According to r2SCAN with HSE06 band edges, a vacancy on the Zn sublattice in zinc platinum fluoride ZnPtF6 in #148 (in the growth that favours it most) (remark: further charges may be stable) has a formation energy with Fermi level at valence band top (charge 0) of 1.46 eV, a formation energy with Fermi level at valence band top (charge -1) of 3.05 eV and a formation energy with Fermi level at valence band top (charge -2) of 5.37 eV.
At the r2SCAN with HSE06 band edges level, Cr on Zr's site in CaZrV2O8 in I-4m2 (in the growth that favours it most) shows a formation energy with Fermi level at valence band top (charge +1) of 1.90 eV, a formation energy with Fermi level at valence band top (charge 0) of 2.79 eV, a formation energy with Fermi level at valence band top (charge -1) of 4.67 eV and a formation energy with Fermi level at valence band top (charge -2) of 8.37 eV.
At the r2SCAN with HSE06 band edges level, a vacancy on the S sublattice in potassium silver sulfide KAg5S3 in #190 (site 6h at 0.09 0.87 0.25, in the growth that favours it most) (remark: further charges may be stable) shows a formation energy with Fermi level at valence band top (charge +2) of 1.98 eV, a formation energy with Fermi level at valence band top (charge +1) of 1.14 eV and a formation energy with Fermi level at valence band top (charge 0) of 1.49 eV.
At the r2SCAN with HSE06 band edges level, a C-for-O substitution in strontium copper oxide SrCu2O2 in #141 (in the growth that favours it most) shows a formation energy with Fermi level at valence band top (charge -2) of 12.17 eV.
At the r2SCAN with HSE06 band edges level, Cd on In's site in In3PO4 in P63 (in the growth that favours it most) (remark: further charges may be stable) shows a formation energy with Fermi level at valence band top (charge 0) of 0.93 eV and a formation energy with Fermi level at valence band top (charge -1) of 1.11 eV.
According to r2SCAN with HSE06 band edges, N on S's site in AgZn3GaS5 in P1 (site 1a at 0.14 0.52 0.61, in the growth that favours it most) (remark: further charges may be stable) has a formation energy with Fermi level at valence band top (charge +1) of 3.97 eV, a formation energy with Fermi level at valence band top (charge 0) of 3.34 eV and a formation energy with Fermi level at valence band top (charge -1) of 3.72 eV.
At the r2SCAN with HSE06 band edges level, the N self-interstitial in layered hexagonal MgMoN2 (in the growth that favours it most) (remark: further charges may be stable) shows a formation energy with Fermi level at valence band top (charge -1) of 6.39 eV.
At the r2SCAN with HSE06 band edges level, a H interstitial defect in perovskite calcium hafnium sulfide (in the growth that favours it most) shows a formation energy with Fermi level at valence band top (charge +1) of -0.21 eV and a formation energy with Fermi level at valence band top (charge -1) of 3.81 eV.
At the r2SCAN with HSE06 band edges level, interstitial Ti in Zn2TiO4 in P4322 (in the growth that favours it most) (remark: further charges may be stable) shows a formation energy with Fermi level at valence band top (charge +4) of -8.70 eV and a formation energy with Fermi level at valence band top (charge +3) of -5.72 eV.
At the r2SCAN with HSE06 band edges level, the S self-interstitial in cadmium beryllium sulfide CdBeS2 in #33 (in the growth that favours it most) shows a formation energy with Fermi level at valence band top (charge +2) of 0.91 eV, a formation energy with Fermi level at valence band top (charge +1) of 1.37 eV, a formation energy with Fermi level at valence band top (charge 0) of 2.11 eV, a formation energy with Fermi level at valence band top (charge -1) of 5.82 eV and a formation energy with Fermi level at valence band top (charge -2) of 8.56 eV.
At the r2SCAN+rVV10 with HSE06 band edges level, a Be-for-In substitution in zinc-blende indium(III) phosphide in #216 (in the growth that favours it most) shows a formation energy with Fermi level at valence band top (charge 0) of 1.24 eV and a formation energy with Fermi level at valence band top (charge -1) of 1.29 eV.
According to r2SCAN+rVV10 with HSE06 band edges, a Se-for-Br substitution in praseodymium oxybromide (PrOBr) in #129 (in the growth that favours it most) has a formation energy with Fermi level at valence band top (charge +3) of -0.09 eV, a formation energy with Fermi level at valence band top (charge +2) of -0.02 eV, a formation energy with Fermi level at valence band top (charge +1) of 0.32 eV, a formation energy with Fermi level at valence band top (charge 0) of 1.14 eV and a formation energy with Fermi level at valence band top (charge -1) of 2.99 eV.
According to r2SCAN with HSE06 band edges, Sb on Sn's site in antifluorite Mg2Sn in Fm-3m (in the growth that favours it most) has a formation energy with Fermi level at valence band top (charge +1) of -0.08 eV and a formation energy with Fermi level at valence band top (charge 0) of 0.11 eV.
At the r2SCAN+rVV10 with HSE06 band edges level, Pm on Cd's site in Mg2CdSeS2 in Cmc21 (in the growth that favours it most) (remark: further charges may be stable) shows a formation energy with Fermi level at valence band top (charge +1) of -1.26 eV and a formation energy with Fermi level at valence band top (charge -1) of 5.30 eV.
According to r2SCAN with HSE06 band edges, interstitial Se in LaCuSe2 in P21/c (in the growth that favours it most) (remark: further charges may be stable) has a formation energy with Fermi level at valence band top (charge +2) of 2.46 eV, a formation energy with Fermi level at valence band top (charge +1) of 1.82 eV, a formation energy with Fermi level at valence band top (charge 0) of 1.53 eV and a formation energy with Fermi level at valence band top (charge -2) of 4.42 eV.
At the r2SCAN with HSE06 band edges level, a H interstitial defect in Al2C3N6 in #167 (in the growth that favours it most) shows a formation energy with Fermi level at valence band top (charge +1) of -0.79 eV, a formation energy with Fermi level at valence band top (charge 0) of 2.30 eV and a formation energy with Fermi level at valence band top (charge -1) of 4.43 eV.
At the r2SCAN with HSE06 band edges level, Hf vacancy in MgHfMoO6 in P42nm (in the growth that favours it most) (remark: further charges may be stable) shows a formation energy with Fermi level at valence band top (charge +1) of 3.56 eV, a formation energy with Fermi level at valence band top (charge 0) of 4.70 eV, a formation energy with Fermi level at valence band top (charge -1) of 6.02 eV, a formation energy with Fermi level at valence band top (charge -2) of 7.71 eV and a formation energy with Fermi level at valence band top (charge -4) of 9.08 eV.
According to r2SCAN with HSE06 band edges, a Mg-for-In substitution in double perovskite barium indium niobate (in the growth that favours it most) has a formation energy with Fermi level at valence band top (charge +2) of -0.47 eV.
According to r2SCAN with HSE06 band edges, Li on Mg's site in MgCoBO4 in Pnma (in the growth that favours it most) has a formation energy with Fermi level at valence band top (charge -1) of 3.25 eV.
According to r2SCAN with HSE06 band edges, La on Sr's site in SrIn2O4 in Pnma (in the growth that favours it most) (remark: further charges may be stable) has a formation energy with Fermi level at valence band top (charge +1) of -2.85 eV and a formation energy with Fermi level at valence band top (charge 0) of 0.59 eV.
At the r2SCAN+rVV10 with HSE06 band edges level, the As self-interstitial in potassium lithium indium arsenide K2LiInAs2 in #64 (in the growth that favours it most) shows a formation energy with Fermi level at valence band top (charge +3) of 2.12 eV, a formation energy with Fermi level at valence band top (charge +2) of 1.50 eV, a formation energy with Fermi level at valence band top (charge +1) of 1.39 eV, a formation energy with Fermi level at valence band top (charge 0) of 1.96 eV and a formation energy with Fermi level at valence band top (charge -1) of 2.79 eV.
At the r2SCAN with HSE06 band edges level, the O self-interstitial in strontium zirconium oxide Sr2Zr7O16 in #148 (in the growth that favours it most) (remark: further charges may be stable) shows a formation energy with Fermi level at valence band top (charge +1) of 1.72 eV, a formation energy with Fermi level at valence band top (charge 0) of 2.37 eV, a formation energy with Fermi level at valence band top (charge -1) of 4.32 eV and a formation energy with Fermi level at valence band top (charge -2) of 6.25 eV.
At the r2SCAN+rVV10 with HSE06 band edges level, a H interstitial defect in O'-form diphosphorus pentoxide (in the growth that favours it most) shows a formation energy with Fermi level at valence band top (charge +1) of -2.51 eV and a formation energy with Fermi level at valence band top (charge -1) of 6.18 eV.
At the r2SCAN with HSE06 band edges level, C vacancy in T2-MgAl2C2 in P-3m1 (in the growth that favours it most) shows a formation energy with Fermi level at valence band top (charge +2) of -0.32 eV, a formation energy with Fermi level at valence band top (charge +1) of 1.38 eV, a formation energy with Fermi level at valence band top (charge 0) of 3.26 eV, a formation energy with Fermi level at valence band top (charge -1) of 5.48 eV, a formation energy with Fermi level at valence band top (charge -2) of 7.83 eV and a formation energy with Fermi level at valence band top (charge -3) of 10.79 eV.